Mg₈Te₇O (space group #156)
functional: r2SCAN
frequency of the highest optical mode at Γ in the computed cell: 425.6 cm^-1
alloy formation enthalpy from the P63mc parent compounds MgTe and MgO: 107.6 meV per atom

AcSeCl (space group F-43m)
functional: PBEsol
frequency of the highest optical mode at Γ in the computed cell: 193.4 cm^-1

AgGaSe2 (space group C2)
functional: r2SCAN
frequency of the highest optical mode at Γ in the computed cell: 266.4 cm^-1

SnSi₄C (space group #8)
functional: PET-OMAD-S (machine-learned potential)
frequency of the highest optical mode at Γ in the computed cell: 706.7 cm^-1

Cu₂AuAsSe₄ (space group #121)
functional: HSE06
frequency of the highest optical mode at Γ in the computed cell: 269.0 cm^-1

ordered GaSb₀.₅P₀.₅ (space group #115)
functional: PBEsol
frequency of the highest optical mode at Γ in the computed cell: 321.6 cm^-1
alloy formation enthalpy from the F4̄3m parent compounds GaP and GaSb: 71.13 meV per atom

LaCuTe₂ (space group #113)
functional: r2SCAN
frequency of the highest optical mode at Γ in the computed cell: 157.0 cm^-1

CaScPt₂ (space group #38)
functional: SevenNet-l3i5 (machine-learned potential)
frequency of the highest optical mode at Γ in the computed cell: 220.2 cm^-1

YZnPtGe2 (space group F222)
functional: PET-OMat-S (machine-learned potential)
frequency of the highest optical mode at Γ in the computed cell: 270.6 cm^-1

BaSr₂Ca₃As₆ (space group #155)
functional: PBEsol
frequency of the highest optical mode at Γ in the computed cell: 226.8 cm^-1
alloy formation enthalpy from the P6̄m2 parent compounds BaCaAs₂ and SrCaAs₂: 6.108 meV per atom
GH: 26.66 GPa
VRH-averaged elastic modulus E: 66.67 GPa
polycrystalline Poisson's ratio ν (Hill average): 0.250
aggregate compressional wave velocity VP: 4.335 km/s

GeSe₂ (space group #152)
functional: SevenNet-0 (machine-learned potential)
frequency of the highest optical mode at Γ in the computed cell: 252.3 cm^-1

Ba₂AlGa₃O₈ (space group #143)
functional: PBEsol
frequency of the highest optical mode at Γ in the computed cell: 902.3 cm^-1

RbTaF3 (space group Pm-3m)
functional: PBEsol
remark: doubtful: the cells may be in different spin or electronic states, so their differences needn't come from the stated change
frequency of the highest optical mode at Γ in the computed cell: 431.2 cm^-1

Cs2V2TeSSe4 (space group P1)
functional: r2SCAN
frequency of the highest optical mode at Γ in the computed cell: 447.2 cm^-1
alloy formation enthalpy from the P1̄ parent compounds CsVSSe₂ and CsVTeSe₂: 25.18 meV per atom

K₃BrCl₂F₆ (space group #12)
functional: r2SCAN
frequency of the highest optical mode at Γ in the computed cell: 461.8 cm^-1
alloy formation enthalpy from the R3̄m parent compounds KClF₂ and KBrF₂: 0.545 meV per atom

Sn₄SSe₂Te (space group #25)
functional: PBEsol
frequency of the highest optical mode at Γ in the computed cell: 179.3 cm^-1

ordered Hf₀.₇₅Zr₀.₂₅O₂ (space group #1)
functional: r2SCAN
frequency of the highest optical mode at Γ in the computed cell: 764.8 cm^-1
alloy formation enthalpy from the P21/c parent compounds HfO₂ and ZrO₂: 0.425 meV per atom

Li₄HfPtO₆ (space group #5)
functional: r2SCAN+D3(BJ)-ATM
frequency of the highest optical mode at Γ in the computed cell: 629.9 cm^-1
alloy formation enthalpy from the C2/m parent compounds Li₂PtO₃ and Li₂HfO₃: 3.597 meV per atom

Ge2N2O (space group Cmc21)
functional: r2SCAN
frequency of the highest optical mode at Γ in the computed cell: 912.9 cm^-1

SrCaO2 (space group P-4m2)
functional: PBEsol
frequency of the highest optical mode at Γ in the computed cell: 436.3 cm^-1
alloy formation enthalpy from the F4̄3m parent compounds CaO and SrO: 12.77 meV per atom

AgGaSTe (space group I212121)
functional: HSE06
frequency of the highest optical mode at Γ in the computed cell: 326.3 cm^-1

Ba₂Ga₄Te₅Se₃ (space group #6)
functional: r2SCAN
frequency of the highest optical mode at Γ in the computed cell: 260.5 cm^-1
alloy formation enthalpy from the Cccm parent compounds BaGa₂Te₄ and BaGa₂Se₄: 13.60 meV per atom